Computed values

According to DFT-r2SCAN, orthorhombic Sr5GeAs2 (Pnma) has a cell volume of 1089 Å³ and a number of atoms in the cell of 32.